A Cl substitutional on O (Cl_O) in BT4 in Pmmn, no. 59 (4e (0.25, 0.6, 0.94)) was studied in DD-RSH-CAM (remark: further charges may be stable), where its emission width at 300 K (hole capture at charge 0) equals 0.74 eV.

An Al substitutional on Si (Al_Si) in SrHfSi₃O₉ in P6̄c2, no. 188 was studied in r²SCAN with HSE06 band edges (remark: further charges may be stable), where its emission width at 300 K (electron capture at charge 0) equals 0.80 eV.

Cu in an interstitial position (Cuᵢ) in monoclinic gallia was studied in r²SCAN with HSE06 band edges, where its emission width at 300 K (electron capture at charge +2) equals 0.65 eV.

Within r²SCAN with HSE06 band edges, Ca on Pr's site in Pr2(HPO3)3·H2O in P21/c (site 4e at 0.09 0.21 0.46) (remark: further charges may be stable) is found to have an emission width at 300 K (electron capture at charge 0) of 0.76 eV.